Simulation summary

cubic Cu₄AlTa in F-43m, cubic by PET-OMat-S (machine-learned potential) → volume 13 Å³ per atom
tetragonal SnRu₃W₃Ta₂Ti in P4/nmm, tetragonal by DFT (r2SCAN) → volume 16 Å³ per atom
orthorhombic Al₃Mg₃Ti₂ in Pmmm, orthorhombic by DFT (PBEsol) → volume 17 Å³ per atom
LaCu2Ge2 in P4/nmm by DFT (r2SCAN) → volume 18 Å³ per atom
orthorhombic CdHgSBr in Cmmm, orthorhombic by SCAN → volume 27 Å³ per atom
Cu3InSb in P-6m2 by r²SCAN+rVV10 → volume 17 Å³ per atom
tetragonal Cr₂VTa₅ in I4/mmm, tetragonal, (110) plane strained biaxially by +3% by HSEsol → volume 16 Å³ per atom
AgSn2InTe4 in P2/m, +1.5% biaxial strain in the (100) plane by DFT (PBEsol) → volume 28 Å³ per atom